DFT results

tetragonal TiSnO4 (space group I-4m2, tetragonal) by r2SCAN (remark: signs depend on the cell's orientation) -> ions' part of the Pockels coefficient (r51) 45.0 pm/V, ions' part of the Pockels coefficient (r13) 3.34 pm/V
tetragonal Ba2Cu2SeSF2 (space group P4mm, tetragonal) by r2SCAN (remark: signs depend on the cell's orientation) -> ions' part of the Pockels coefficient (r51) 0.94 pm/V, ions' part of the Pockels coefficient (r13) -0.43 pm/V, ions' part of the Pockels coefficient (r33) 0.28 pm/V
monoclinic aluminium orthophosphate (space group P21, monoclinic) by r2SCAN (remark: signs depend on the cell's orientation) -> ions' part of the Pockels coefficient (r12) 0.14 pm/V, ions' part of the Pockels coefficient (r41) -0.06 pm/V, ions' part of the Pockels coefficient (r52) -0.03 pm/V, ions' part of the Pockels coefficient (r63) -0.01 pm/V, ions' part of the Pockels coefficient (r43) 0.03 pm/V, ions' part of the Pockels coefficient (r61) -0.01 pm/V
orthorhombic MgSnAsP (space group I212121, orthorhombic) by r²SCAN and r²SCAN+rVV10 (remark: signs depend on the cell's orientation) -> ions' part of the Pockels coefficient (r63) 0.70 pm/V, ions' part of the Pockels coefficient (r41) 0.55 pm/V, ions' part of the Pockels coefficient (r52) 0.72 pm/V
AgZn2GaTe4 (space group I-42m) by r²SCAN and r²SCAN+rVV10 (remark: signs depend on the cell's orientation) -> ions' part of the Pockels coefficient (r41) 0.20 pm/V, ions' part of the Pockels coefficient (r63) 0.09 pm/V
monoclinic CdSiAsP (space group Cc, monoclinic) by r2SCAN (remark: signs depend on the cell's orientation) -> ions' part of the Pockels coefficient (r13) 0.08 pm/V, ions' part of the Pockels coefficient (r23) -0.06 pm/V, ions' part of the Pockels coefficient (r51) -0.08 pm/V, ions' part of the Pockels coefficient (r42) 0.09 pm/V, ions' part of the Pockels coefficient (r11) -0.08 pm/V, ions' part of the Pockels coefficient (r31) 0.02 pm/V
AgScTe2 (space group R3m) by r²SCAN and r²SCAN+rVV10 (remark: signs depend on the cell's orientation) -> ions' part of the Pockels coefficient (r33) -0.26 pm/V, ions' part of the Pockels coefficient (r22) -0.40 pm/V, ions' part of the Pockels coefficient (r13) -0.63 pm/V, ions' part of the Pockels coefficient (r51) -0.53 pm/V
AgInGeSe4 (space group I-4) by r²SCAN and r²SCAN+rVV10 (remark: signs depend on the cell's orientation) -> ions' part of the Pockels coefficient (r41) -1.13 pm/V, ions' part of the Pockels coefficient (r63) -0.67 pm/V, ions' part of the Pockels coefficient (r51) 0.43 pm/V, ions' part of the Pockels coefficient (r13) 0.08 pm/V
ZnBe3O4 (space group I-42m) by r2SCAN (remark: signs depend on the cell's orientation) -> ions' part of the Pockels coefficient (r41) -0.82 pm/V, ions' part of the Pockels coefficient (r63) -0.78 pm/V
CuPt-ordered Ga2AsP by r2SCAN (remark: signs depend on the cell's orientation) -> ions' part of the Pockels coefficient (r33) 0.78 pm/V, ions' part of the Pockels coefficient (r22) -0.56 pm/V, ions' part of the Pockels coefficient (r13) -0.39 pm/V, ions' part of the Pockels coefficient (r51) -0.40 pm/V
HfAuIn (space group F-43m) by r2SCAN (remark: signs depend on the cell's orientation) -> ions' part of the Pockels coefficient (r41) -0.43 pm/V
Na4MgGe2Se6 (space group C2) by r2SCAN (remark: signs depend on the cell's orientation) -> ions' part of the Pockels coefficient (r22) 0.07 pm/V, ions' part of the Pockels coefficient (r32) 0.05 pm/V, ions' part of the Pockels coefficient (r52) -0.28 pm/V, ions' part of the Pockels coefficient (r61) -0.54 pm/V, ions' part of the Pockels coefficient (r41) 0.37 pm/V, ions' part of the Pockels coefficient (r43) -0.21 pm/V
trigonal Ca(SCN)2·4H2O (space group P3221, trigonal) by r²SCAN and r²SCAN+rVV10 (remark: signs depend on the cell's orientation) -> ions' part of the Pockels coefficient (r11) -0.45 pm/V, ions' part of the Pockels coefficient (r41) -0.57 pm/V
hexagonal CuAuAl2O4 (space group P-6m2, hexagonal) by r2SCAN (remark: signs depend on the cell's orientation) -> ions' part of the Pockels coefficient (r22) -0.01 pm/V
triclinic BaYMgNbO6 (space group P1, triclinic) by r2SCAN (remark: signs depend on the cell's orientation) -> ions' part of the Pockels coefficient (r33) -3.45 pm/V, ions' part of the Pockels coefficient (r21) 1.80 pm/V, ions' part of the Pockels coefficient (r62) 1.60 pm/V, ions' part of the Pockels coefficient (r22) 1.55 pm/V, ions' part of the Pockels coefficient (r43) -1.30 pm/V, ions' part of the Pockels coefficient (r51) 1.21 pm/V
tetragonal calcium lanthanum sulphide (space group I-42d, tetragonal) by r2SCAN (remark: signs depend on the cell's orientation) -> ions' part of the Pockels coefficient (r41) -0.28 pm/V, ions' part of the Pockels coefficient (r63) -0.23 pm/V
tetragonal Ag2CuVTe4 (space group P-42m, tetragonal) by r²SCAN and r²SCAN+rVV10 (remark: signs depend on the cell's orientation) -> ions' part of the Pockels coefficient (r41) 0.79 pm/V, ions' part of the Pockels coefficient (r63) 0.18 pm/V